Computed values

DFT (r2SCAN) run on ScMg3Zr3 (No. 176) finished: Sc 3d PDOS at E_F (states/eV/Sc atom) = 0.73, Zr 4d PDOS at E_F (states/eV/Zr atom) = 1.27
r²SCAN+rVV10 run on SrCuThSe4 (P21/m) finished: Sr 4d PDOS at E_F (states/eV/Sr atom) = 0.006, Cu 3d PDOS at E_F (states/eV/Cu atom) = 0.064, Th 6d PDOS at E_F (states/eV/Th atom) = 0.017, Th 5f PDOS at E_F (states/eV/Th atom) = 0.047, Se 4p PDOS at E_F (states/eV/Se atom) = 0.093
DFT (r2SCAN) run on NaMnZrS3 (No. 63) finished: Mn 3d PDOS at E_F (states/eV/Mn atom) = 0.35, Zr 4d PDOS at E_F (states/eV/Zr atom) = 0.80, S 3p PDOS at E_F (states/eV/S atom) = 0.055
DFT (r2SCAN) run on Ti2MoRh9 (P4/mmm) finished: Ti 3d PDOS at E_F (states/eV/Ti atom) = 0.34, Mo 4d PDOS at E_F (states/eV/Mo atom) = 0.46, Rh 4d PDOS at E_F (states/eV/Rh atom) = 0.51
DFT (r2SCAN) run on Y6Ag2Al (No. 71) finished: Y 4d PDOS at E_F (states/eV/Y atom) = 1.01, Ag 4d PDOS at E_F (states/eV/Ag atom) = 0.078, Al 3p PDOS at E_F (states/eV/Al atom) = 0.39
DFT (r2SCAN) run on Ca2MgCu3 (No. 166) finished: Ca 3d PDOS at E_F (states/eV/Ca atom) = 0.61, Cu 3d PDOS at E_F (states/eV/Cu atom) = 0.070
DFT (r2SCAN) run on La6Si2ON (No. 225) finished: La 5d PDOS at E_F (states/eV/La atom) = 0.86, La 4f PDOS at E_F (states/eV/La atom) = 0.16, Si 3p PDOS at E_F (states/eV/Si atom) = 0.28, O 2p PDOS at E_F (states/eV/O atom) = 0.043, N 2p PDOS at E_F (states/eV/N atom) = 0.058
DFT (r2SCAN) run on TaPdP2 (No. 62) finished: Ta 5d PDOS at E_F (states/eV/Ta atom) = 0.45, Pd 4d PDOS at E_F (states/eV/Pd atom) = 0.16, P 3p PDOS at E_F (states/eV/P atom) = 0.16